First-principles data

| formula | space group | case | theory | volume [Å3/atom] |
|---|---|---|---|---|
| Ge2Sn4Se5Te | No. 156 | - | PBEsol | 25.4 |
| K2USn2S6 | No. 12 | - | r2SCAN+rVV10 | 28.2 |
| Cd2B9N9 | No. 10 | - | r2SCAN | 11.2 |
| KRh4Sb12 | No. 204 | - | r2SCAN | 24.3 |
| Tl2SnHg2Te4 | C2/m | - | PET-OMAD-S (machine-learned potential) | 31.3 |
| RbZn2InCl6 | No. 15 | - | r2SCAN+rVV10 | 28.0 |
| Ge3MoO6 | C2/c | - | r2SCAN+rVV10 | 15.2 |
| Ca3Zn2Ga | P4/mmm | +1% biaxial strain in the (100) plane | rev-vdW-DF2 | 24.3 |